Simulation summary

FeZnP$_2$O$_7$ (P2$_1$/c) by r²SCAN+U => m$_h$* along a 37 mₑ